Calculated properties

Fe2Ga [P-62m] by r2SCAN meta-GGA => reflectivity at 450 nm 53 %, reflectivity at 550 nm 54 %, reflectivity at 633 nm 56 %, reflectivity at 650 nm 57 %
barium manganese sulfide (Ba2MnS4) [No. 139] by r2SCAN+rVV10 => reflectivity at 450 nm 35 %, reflectivity at 550 nm 27 %, reflectivity at 633 nm 25 %, reflectivity at 650 nm 25 %
calcium nickel antimonide (CaNiSb) [No. 62] by r2SCAN meta-GGA => reflectivity at 450 nm 37 %, reflectivity at 550 nm 42 %, reflectivity at 633 nm 33 %, reflectivity at 650 nm 32 %
Zr3Cu4Sn6 intermetallic [No. 139] by r2SCAN meta-GGA => reflectivity at 450 nm 54 %, reflectivity at 550 nm 55 %, reflectivity at 633 nm 57 %, reflectivity at 650 nm 57 %
SrAg2Zn9 intermetallic [No. 166] by r2SCAN meta-GGA => reflectivity at 450 nm 68 %, reflectivity at 550 nm 65 %, reflectivity at 633 nm 65 %, reflectivity at 650 nm 64 %
TiCu6Zn5 intermetallic [No. 65] by r2SCAN meta-GGA => reflectivity at 450 nm 65 %, reflectivity at 550 nm 68 %, reflectivity at 633 nm 67 %, reflectivity at 650 nm 66 %
UCo2 intermetallic [No. 227] by r2SCAN meta-GGA => reflectivity at 450 nm 62 %, reflectivity at 550 nm 61 %, reflectivity at 633 nm 65 %, reflectivity at 650 nm 66 %
Pd2Au2Zn5 [P-1] by r2SCAN meta-GGA => reflectivity at 450 nm 51 %, reflectivity at 550 nm 63 %, reflectivity at 633 nm 74 %, reflectivity at 650 nm 75 %
UNi2Al3 [P6/mmm] by r2SCAN meta-GGA => reflectivity at 450 nm 46 %, reflectivity at 550 nm 51 %, reflectivity at 633 nm 54 %, reflectivity at 650 nm 53 %
YAgInSn intermetallic [No. 47] by r2SCAN meta-GGA => reflectivity at 450 nm 62 %, reflectivity at 550 nm 66 %, reflectivity at 633 nm 67 %, reflectivity at 650 nm 67 %
yttrium rhodium arsenide (YRh6As4) [No. 187] by r2SCAN meta-GGA => reflectivity at 450 nm 46 %, reflectivity at 550 nm 52 %, reflectivity at 633 nm 50 %, reflectivity at 650 nm 50 %
La2Rh2Al intermetallic [No. 15] by r2SCAN meta-GGA => reflectivity at 450 nm 52 %, reflectivity at 550 nm 50 %, reflectivity at 633 nm 54 %, reflectivity at 650 nm 54 %
Nb3CS3 [No. 11] by r2SCAN meta-GGA => reflectivity at 450 nm 37 %, reflectivity at 550 nm 53 %, reflectivity at 633 nm 53 %, reflectivity at 650 nm 53 %
Y3HfNi8 intermetallic [No. 160] by r2SCAN meta-GGA => reflectivity at 450 nm 57 %, reflectivity at 550 nm 63 %, reflectivity at 633 nm 69 %, reflectivity at 650 nm 69 %
barium indium nitride (Ba6In2N) [No. 225] by r2SCAN meta-GGA => reflectivity at 450 nm 23 %, reflectivity at 550 nm 37 %, reflectivity at 633 nm 41 %, reflectivity at 650 nm 41 %
MgRhIrZn [F-43m] by r2SCAN meta-GGA => reflectivity at 450 nm 47 %, reflectivity at 550 nm 49 %, reflectivity at 633 nm 55 %, reflectivity at 650 nm 58 %